r²SCAN predicts that monoclinic Cr5 Te8 Tl1 (C2/m) has a cell volume (28 atoms) of 763.0 Å³.
r²SCAN predicts that tetragonal Al5 As4 Si1 (I-4) has a cell volume of 461.2 Å³, a number of atoms in the cell of 20 and a volume per atom of 23.06 Å³.
PET-OMat-S (machine-learned potential) gives orthorhombic Hg2 Mg1 Te5 Zn2 (C222) a cell volume of 1335 Å³, a number of formula units Z of 4 and a volume per atom of 33.39 Å³.
PBE predicts that rhombohedral Al1 Zn1 (R-3m) has a cell volume (hexagonal axes, Z = 3) of 95.32 Å³.